Calculated properties

Compound & Space group & Theory & Remark & Result \\
\hline
PdSn2 & I41/acd & PET-OMATPES (a learned potential that was trained on r²SCAN), at its own relaxed structure and not DFT's & - & cell volume V (Z = 16) 1051 Å³; volume per atom 21.89 Å³ \\
SrCoB & P4/nmm & r²SCAN & - & cell volume V 116.3 Å³; number of atoms in the cell 6 \\
CdTiAlGa & Pmm2 & HSE & - & cell volume V (8 atoms) 134.1 Å³; volume per atom 16.76 Å³ \\
Tb2OsB6 & Pbam & r²SCAN & - & cell volume V (Z = 4) 388.8 Å³ \\
SrLaVO4 & Cmcm & GGA-PBEsol & - & cell volume V 365.8 Å³; number of formula units Z 4 \\
hexagonal YSF & - & r²SCAN & - & cell volume V (12 atoms) 237.2 Å³; volume per atom 19.77 Å³ \\
ZrTiWC & P-6m2 & PET-OMat-S (machine-learned potential) & - & cell volume V 120.0 Å³; number of atoms in the cell 8 \\
Y2Pt3ZnGa4 & P-4m2 & r²SCAN & - & cell volume V 183.2 Å³; number of formula units Z 1 \\
ordered In0.4Al0.6P & R3m & PET-OMat-S (machine-learned potential) & - & cell volume V (hexagonal axes, 30 atoms) 688.7 Å³ \\
BaCr2VO6 & C2/m & r²SCAN+U & - & cell volume V (Z = 2) 278.2 Å³ \\
In2Al6Sb5As3 & P3m1 & r²SCAN & - & cell volume V 453.5 Å³; number of formula units Z 1 \\
KNbOBr2Cl2 & C2 & r²SCAN+rVV10 & - & cell volume V 357.4 Å³; number of atoms in the cell 14 \\
Ba3Y4O9 & R-3 & GGA-PBEsol & - & cell volume V (hexagonal axes, Z = 3) 801.5 Å³ \\
YCo2Si2 & I4/mmm & r²SCAN & - & cell volume V 144.3 Å³; number of atoms in the cell 10; volume per atom 14.43 Å³ \\
Sc2N & P63mc & r²SCAN & - & cell volume V (Z = 2) 96.30 Å³; volume per atom 16.05 Å³ \\
Mg2IrZnO6 & R3 & MACE-MPA-0 (machine-learned potential) & - & cell volume V (hexagonal axes, Z = 3) 328.7 Å³; volume per atom 10.96 Å³ \\
Hf3Te4 & P63/m & r²SCAN & - & cell volume V 409.4 Å³; number of formula units Z 2 \\
Ag2BeSiO4 & I-4 & r²SCAN & - & cell volume V (16 atoms) 177.6 Å³ \\
beta-Zr & Im-3m & MEAM (force field) & - & cell volume V 45.89 Å³; number of atoms in the cell 2; volume per atom 22.94 Å³ \\
TiMnSb & F-43m & r²SCAN & - & cell volume V 237.4 Å³; number of atoms in the cell 12 \\
CuHg2InS4 & Cm & AM05 & - & cell volume V 375.4 Å³; number of atoms in the cell 16 \\
Hf2TaV3C4 & P-3m1 & r²SCAN & - & cell volume V (10 atoms) 126.2 Å³; volume per atom 12.62 Å³ \\
zinc blende GaN & - & PET-OMAD-S (machine-learned potential) & - & cell volume V 91.07 Å³; number of atoms in the cell 8; volume per atom 11.38 Å³ \\
N & C2/m & rev-vdW-DF2 & doubtful: two programs disagree under rev-vdW-DF2 & cell volume V 82.67 Å³; number of atoms in the cell 4; volume per atom 20.67 Å³ \\
CoCu2 & I4/mmm & SevenNet-0 (machine-learned potential) & - & cell volume V 69.06 Å³; number of formula units Z 2 \\
WCuAl2 & I4/mmm & r²SCAN+SOC & - & cell volume V (8 atoms) 113.4 Å³ \\
In2Ga2AsSb3 & Pmm2 & SG4 & - & cell volume V 238.6 Å³; number of formula units Z 1 \\
GdHO2 & P21/m & GGA-PBEsol & - & cell volume V 90.62 Å³; number of formula units Z 2 \\
GdHBr & R-3m & r²SCAN+rVV10 & - & cell volume V (hexagonal axes, Z = 6) 374.6 Å³ \\
AgCuFe2Te4 & I-4 & r²SCAN+rVV10 & - & cell volume V (16 atoms) 437.6 Å³; volume per atom 27.35 Å³ \\
BAl4As4Sb & I-4m2 & PET-OMat-S (machine-learned potential) & - & cell volume V 454.3 Å³; number of formula units Z 2 \\
BaV8O16 & P-1 & r²SCAN+U & - & cell volume V 291.2 Å³; number of formula units Z 1 \\